Computed values

[r2SCAN meta-GGA] CsNa2Sc3Se6 in Cm, no. 8: mean distance between the cesium site and the 6 closest atoms = 3.321 Å
[r2SCAN meta-GGA] RhIn3 in P42/mnm, no. 136, at T = 300 K: median phonon MFP for thermal transport = 3.0 nm, median group velocity vg of the heat carriers = 1.4 km s⁻¹, thermal-conductivity-weighted median phonon lifetime = 3.3 ps
[HSE06 hybrid DFT] MgZr3 in I4/mmm, +0.75% biaxial strain in the (001) plane: computed band gap Eg = 0.00 eV
[HSE06 hybrid DFT] Al3InP2As2 in Pmm2, no. 25: computed minimum vertical band gap = 2.027 eV